At the DFT (r2SCAN) level, Mo5GeB2 [No. 140] shows a unit cell volume of 411.2 Å³, a number of atoms in the cell of 32 and a volume per atom of 12.85 Å³.